According to DFT (r2SCAN), Y3Co2Ge4 in C2/m has an rms vibrational amplitude of Ge in the a direction at 298 K of 0.087 Å, a root-mean-square displacement of germanium atoms along b at 298 K of 0.073 Å and a root mean square atomic displacement (Ge, ∥ c, 298 K) of 0.080 Å.

At the DFT (r2SCAN) level, LiCaN in Pnma shows an E_hull of 0.0 meV atom⁻¹, an atomization energy per atom of 3.59 eV atom⁻¹ and a theoretical density of 2.39 g/cm³.

According to rigid-ion Morse (force field), CaTiGe2O7 in C2 ((001)-plane biaxial strain: +1%, cell clamped out of plane) has an E_strain of 2.418 meV atom⁻¹ and a ⟨σ_∥⟩ (tension positive) of 3.009 GPa.

At the hybrid DFT (HSE06) level, PuTiO5 in C2/m shows a calculated band gap of 2.5 eV.

At the DFT (r2SCAN) level, Y2NiGa10 in I4/mmm shows an optical dielectric constant (real part, 633 nm) of 2.7 and an imaginary part of the dielectric function at 633 nm of 37.

At the DFT (r2SCAN) level, Li2LaCeO2Se2 in P4mm shows a magnetic moment per atom of 0.0 μ_B/atom.

At the r²SCAN+D4 level, Al5N2P2As in Imm2 shows a static dielectric constant ε_0 of 11.

According to DFT (r2SCAN), CrCoSi in Pnma has a magnetic moment per atom of 0.0 μ_B/atom.